First-principles data

YVO4 [I41/amd], electrons; HSE06 + SOC; thermoelectric power (TEP) at 900 K with doping of 1e+18 per cubic centimetre -655 μV/K; thermoelectric power (TEP) at 900 K with doping of 1e+19 per cubic centimetre -457 μV/K; thermoelectric power (TEP) at 900 K with doping of 1e+20 per cubic centimetre -263 μV/K; thermoelectric power (TEP) at 900 K with doping of 1e+21 per cubic centimetre -99 μV/K
LaYO₂(O₂) [Cm], holes in the valence band; HSE06 + SOC; thermoelectric power (TEP) at 900 K with doping of 1e+18 per cubic centimetre 854 μV/K; thermoelectric power (TEP) at 900 K with doping of 1e+19 per cubic centimetre 656 μV/K; thermoelectric power (TEP) at 900 K with doping of 1e+20 per cubic centimetre 458 μV/K; thermoelectric power (TEP) at 900 K with doping of 1e+21 per cubic centimetre 261 μV/K
copper tantalum telluride [P4̄3m], holes in the valence band; HSE06 + SOC; thermoelectric power (TEP) at 900 K with doping of 1e+18 per cubic centimetre 615 μV/K; thermoelectric power (TEP) at 900 K with doping of 1e+19 per cubic centimetre 418 μV/K; thermoelectric power (TEP) at 900 K with doping of 1e+20 per cubic centimetre 232 μV/K; thermoelectric power (TEP) at 900 K with doping of 1e+21 per cubic centimetre 98 μV/K
ZnBeS2 [Pna21], electrons; HSE06 + SOC; thermoelectric power (TEP) at 900 K with doping of 1e+18 per cubic centimetre -736 μV/K; thermoelectric power (TEP) at 900 K with doping of 1e+19 per cubic centimetre -538 μV/K; thermoelectric power (TEP) at 900 K with doping of 1e+20 per cubic centimetre -342 μV/K; thermoelectric power (TEP) at 900 K with doping of 1e+21 per cubic centimetre -160 μV/K